## Ti3VMo (space group C2/m)
DFT (r2SCAN) results
magnetic moment per atom: 0.0 μ_B/atom

## TaVPd6 (space group P4/mmm)
DFT (r2SCAN) results
magnetic moment per atom: 0.0 μ_B/atom

## Ni(OH)2 (space group P-3m1)
r2SCAN+U+rVV10 results
magnetic moment per atom: 0.0 μ_B/atom

## Hf3P (space group P42/n, No. 86)
DFT (r2SCAN) results
magnetic moment per atom: 0.0 μ_B/atom

## LaTl2 (space group P63/mmc, No. 194)
DFT (PBEsol) results
magnetic moment per atom: 0.0 μ_B/atom

## LuMnRbTe3 (space group Cmcm, No. 63)
r2SCAN+rVV10 results
magnetic moment per atom: 0.0 μ_B/atom

## AlBa3O9Sn2 (space group P-3m1, No. 164)
DFT (r2SCAN) results
magnetic moment per atom: 0.1 μ_B/atom

## La3Rb3S8U (space group R-3m, No. 166)
r2SCAN+rVV10 results
magnetic moment per atom: 0.1 μ_B/atom

## MnTe (space group Fm-3m, No. 225)
WC results
remark: not the ground state
magnetic moment per atom: 2.1 μ_B/atom

## Cl8H4K12O24Pd3PtS8 (space group P1, No. 1)
DFT (r2SCAN) results
magnetic moment per atom: 0.0 μ_B/atom

## CoCuFeNiO4 (space group Pm, No. 6)
r2SCAN+U results
remark: the magnetic order is undecided
magnetic moment per atom: 0.4 μ_B/atom

## Mn3NRh antiperovskite
DFT (r2SCAN) results
magnetic moment per atom: 0.0 μ_B/atom